crystal, symmetry, method, result
MgPt5Si, "P4/mmm, no. 123", r²SCAN, Vzz(Mg) 0.03 ×10²¹ V/m²; Si quadrupolar asymmetry parameter ηQ 0.00
BaPdBiSb, Cmcm, r2SCAN+rVV10, Vzz(Sb) 33.7 ×10²¹ V/m²; Sb quadrupolar asymmetry parameter ηQ 0.65; magnitude of the Sb quadrupole coupling constant 442 MHz; maximum antimony nuclear quadrupole resonance (NQR) frequency 124 MHz
Ta6W5Mn, "Immm, no. 71", r²SCAN, Vzz(Mn) 0.29 ×10²¹ V/m²; Mn quadrupolar asymmetry parameter ηQ 0.37; magnitude of the Mn quadrupole coupling constant 2.30 MHz; maximum manganese nuclear quadrupole resonance (NQR) frequency 0.673 MHz
Cr21Fe2C6, "Fm-3m, no. 225", r²SCAN, Vzz(Fe) 0.00 ×10²¹ V/m²; Vzz(C) 0.54 ×10²¹ V/m²; C quadrupolar asymmetry parameter ηQ 0.18
GdPoCl, "P4/nmm, no. 129", r2SCAN+rVV10, Vzz(Gd) -1.69 ×10²¹ V/m²; Gd quadrupolar asymmetry parameter ηQ 0.02; magnitude of the Gd quadrupole coupling constant 52.0 MHz; maximum gadolinium nuclear quadrupole resonance (NQR) frequency 26.0 MHz; Vzz(Po) -15.9 ×10²¹ V/m²; Po quadrupolar asymmetry parameter ηQ 0.01
HfAg2, I4/mmm, r²SCAN, Vzz(Hf) 9.81 ×10²¹ V/m²; Hf quadrupolar asymmetry parameter ηQ 0.00; magnitude of the Hf quadrupole coupling constant 800 MHz; maximum hafnium nuclear quadrupole resonance (NQR) frequency 171 MHz; Vzz(Ag) -0.04 ×10²¹ V/m²
CuBF4, "P21/c, no. 14", r²SCAN, Vzz(Cu) 3.64 ×10²¹ V/m²; Cu quadrupolar asymmetry parameter ηQ 0.36; magnitude of the Cu quadrupole coupling constant 19.4 MHz; maximum copper nuclear quadrupole resonance (NQR) frequency 9.89 MHz; Vzz(B) -0.50 ×10²¹ V/m²; B quadrupolar asymmetry parameter ηQ 0.80
RbLiCaBr4, "P21/m, no. 11", r2SCAN+rVV10, Vzz(Rb) -3.22 ×10²¹ V/m²; Rb quadrupolar asymmetry parameter ηQ 0.06; magnitude of the Rb quadrupole coupling constant 10.4 MHz; maximum rubidium nuclear quadrupole resonance (NQR) frequency 5.20 MHz; Vzz(Li) -0.029 ×10²¹ V/m²; Li quadrupolar asymmetry parameter ηQ 0.71
CuGeP2, "I-42d, no. 122", r²SCAN, Vzz(Cu) 0.49 ×10²¹ V/m²; Cu quadrupolar asymmetry parameter ηQ 0.00; magnitude of the Cu quadrupole coupling constant 2.61 MHz; maximum copper nuclear quadrupole resonance (NQR) frequency 1.30 MHz; Vzz(Ge) 0.20 ×10²¹ V/m²; Ge quadrupolar asymmetry parameter ηQ 0.00
Sc2AuGe2, "P4/mbm, no. 127", r²SCAN, Vzz(Sc) -2.11 ×10²¹ V/m²; Sc quadrupolar asymmetry parameter ηQ 0.75; magnitude of the Sc quadrupole coupling constant 11.2 MHz; maximum scandium nuclear quadrupole resonance (NQR) frequency 2.26 MHz; Vzz(Ge) -12.3 ×10²¹ V/m²; Ge quadrupolar asymmetry parameter ηQ 0.04
VPO4·2H2O, "P21/c, no. 14", r2SCAN+U, Vzz(V) -8.24 ×10²¹ V/m²; V quadrupolar asymmetry parameter ηQ 0.20; magnitude of the V quadrupole coupling constant 10.4 MHz; maximum vanadium nuclear quadrupole resonance (NQR) frequency 2.21 MHz; Vzz(P) 0.58 ×10²¹ V/m²; P quadrupolar asymmetry parameter ηQ 0.73
CaRhIr, Imma, r²SCAN, Vzz(Ca) -0.32 ×10²¹ V/m²; Ca quadrupolar asymmetry parameter ηQ 0.02; magnitude of the Ca quadrupole coupling constant 0.314 MHz; maximum calcium nuclear quadrupole resonance (NQR) frequency 0.067 MHz
CaMgCuGe2, "I-4m2, no. 119", r²SCAN, Vzz(Ca) 0.66 ×10²¹ V/m²; Ca quadrupolar asymmetry parameter ηQ 0.00; magnitude of the Ca quadrupole coupling constant 0.656 MHz; maximum calcium nuclear quadrupole resonance (NQR) frequency 0.141 MHz; Vzz(Mg) -0.79 ×10²¹ V/m²; Mg quadrupolar asymmetry parameter ηQ 0.00
TlAgInCl6, "C2, no. 5", r2SCAN+rVV10, Vzz(Tl) -2.95 ×10²¹ V/m²; Tl quadrupolar asymmetry parameter ηQ 0.33; Vzz(Ag) -8.78 ×10²¹ V/m²; Ag quadrupolar asymmetry parameter ηQ 0.10; Vzz(In) -3.95 ×10²¹ V/m²; In quadrupolar asymmetry parameter ηQ 0.73
K3TaPo3Se, "R3m, no. 160", r2SCAN+rVV10, Vzz(K) -1.80 ×10²¹ V/m²; K quadrupolar asymmetry parameter ηQ 0.32; magnitude of the K quadrupole coupling constant 2.63 MHz; maximum potassium nuclear quadrupole resonance (NQR) frequency 1.34 MHz; Vzz(Ta) -4.01 ×10²¹ V/m²; Ta quadrupolar asymmetry parameter ηQ 0.00
V3N2, "R-3c, no. 167", r²SCAN, Vzz(V) 2.86 ×10²¹ V/m²; V quadrupolar asymmetry parameter ηQ 0.90; magnitude of the V quadrupole coupling constant 3.60 MHz; maximum vanadium nuclear quadrupole resonance (NQR) frequency 0.704 MHz; Vzz(N) -0.02 ×10²¹ V/m²
CuAl, "Pnma, no. 62", r²SCAN, Vzz(Cu) 2.02 ×10²¹ V/m²; Cu quadrupolar asymmetry parameter ηQ 0.66; magnitude of the Cu quadrupole coupling constant 10.7 MHz; maximum copper nuclear quadrupole resonance (NQR) frequency 5.73 MHz; Vzz(Al) 1.44 ×10²¹ V/m²; Al quadrupolar asymmetry parameter ηQ 0.28
Gd4IrIn, F-43m, r²SCAN, Vzz(In) 9.74 ×10²¹ V/m²; In quadrupolar asymmetry parameter ηQ 0.00; magnitude of the In quadrupole coupling constant 182 MHz; maximum indium nuclear quadrupole resonance (NQR) frequency 30.3 MHz
CaRhIrP2, "C2/m, no. 12", r²SCAN, Vzz(Ca) -1.06 ×10²¹ V/m²; Ca quadrupolar asymmetry parameter ηQ 0.55; magnitude of the Ca quadrupole coupling constant 1.05 MHz; maximum calcium nuclear quadrupole resonance (NQR) frequency 0.217 MHz; Vzz(Rh) 5.88 ×10²¹ V/m²
UAsTe, "P4/nmm, no. 129", r2SCAN+rVV10, Vzz(As) -28.6 ×10²¹ V/m²; As quadrupolar asymmetry parameter ηQ 0.00; magnitude of the As quadrupole coupling constant 215 MHz; maximum arsenic nuclear quadrupole resonance (NQR) frequency 107 MHz; Vzz(Te) -3.21 ×10²¹ V/m²; Te quadrupolar asymmetry parameter ηQ 0.00
V4Au2CN, P-3m1, r²SCAN, Vzz(N) -0.25 ×10²¹ V/m²; N quadrupolar asymmetry parameter ηQ 0.00; magnitude of the N quadrupole coupling constant 0.125 MHz; maximum nitrogen nuclear quadrupole resonance (NQR) frequency 0.094 MHz
Na3Tl3CaBr8, "R-3m, no. 166", r2SCAN+rVV10, Vzz(Ca) 0.33 ×10²¹ V/m²; Ca quadrupolar asymmetry parameter ηQ 0.00; magnitude of the Ca quadrupole coupling constant 0.330 MHz; maximum calcium nuclear quadrupole resonance (NQR) frequency 0.071 MHz
C8H12N2O6, "P21/c, no. 14", r2SCAN+rVV10, Vzz(N) -9.31 ×10²¹ V/m²; N quadrupolar asymmetry parameter ηQ 0.35; magnitude of the N quadrupole coupling constant 4.60 MHz; maximum nitrogen nuclear quadrupole resonance (NQR) frequency 3.86 MHz
Sr2ZnN2, "I4/mmm, no. 139", r²SCAN, Vzz(Sr) 9.81 ×10²¹ V/m²; Sr quadrupolar asymmetry parameter ηQ 0.00; magnitude of the Sr quadrupole coupling constant 72.4 MHz; maximum strontium nuclear quadrupole resonance (NQR) frequency 12.1 MHz; Vzz(Zn) -20.7 ×10²¹ V/m²; Zn quadrupolar asymmetry parameter ηQ 0.00